{"formula": "Y3Ge2 (yttrium germanide)", "sg": "P4/mbm, no. 127", "xc": "DFT-r2SCAN", "volume [Å³ per atom]": 24.5}
{"formula": "ThN2H2", "sg": "Pa-3", "xc": "r2SCAN+rVV10", "volume [Å³ per atom]": 11.1}